1. InCu₂Sr₂ (Immm): r2SCAN meta-GGA CIELAB lightness 83, a* value 4, CIELAB b* (+ yellow, − blue) 6, C* (CIELAB color) 7
2. Sr2AgHg (Amm2): r2SCAN meta-GGA CIELAB lightness 84, a* value 3, CIELAB b* (+ yellow, − blue) 14, C* (CIELAB color) 14
3. Ti3Ta2Mn3 (Immm): r2SCAN meta-GGA CIELAB lightness 76, a* value 2, CIELAB b* (+ yellow, − blue) 4, C* (CIELAB color) 4
4. AlAg₂Li (Fm3̄m): r2SCAN meta-GGA CIELAB lightness 90, a* value 1, CIELAB b* (+ yellow, − blue) 41, C* (CIELAB color) 41
5. NpOSe (P4/nmm): r2SCAN meta-GGA CIELAB lightness 65, a* value -1, CIELAB b* (+ yellow, − blue) 2, C* (CIELAB color) 3
6. AlAu₂Ag₂ (Cmc2₁): r2SCAN meta-GGA CIELAB lightness 87, a* value -1, CIELAB b* (+ yellow, − blue) 4, C* (CIELAB color) 4
7. WNiP (P-62m): r2SCAN meta-GGA CIELAB lightness 73, a* value 1, CIELAB b* (+ yellow, − blue) -2, C* (CIELAB color) 2
8. RhPtZn4Si2 (P-6m2): r2SCAN meta-GGA CIELAB lightness 73, a* value 1, CIELAB b* (+ yellow, − blue) -5, C* (CIELAB color) 5
9. GaZnAuMg (R3m): r2SCAN meta-GGA CIELAB lightness 82, a* value 1, CIELAB b* (+ yellow, − blue) 4, C* (CIELAB color) 4
10. tantalum trialuminide (TaAl₃) (I4/mmm): r2SCAN meta-GGA CIELAB lightness 76, a* value 5, CIELAB b* (+ yellow, − blue) -1, C* (CIELAB color) 5
11. PdCu6Zn2 (Immm): r2SCAN meta-GGA CIELAB lightness 87, a* value 2, CIELAB b* (+ yellow, − blue) 6, C* (CIELAB color) 7
12. Ga₂IrRhLa (I4̄m2): r2SCAN meta-GGA CIELAB lightness 78, a* value 0.00, CIELAB b* (+ yellow, − blue) 4, C* (CIELAB color) 4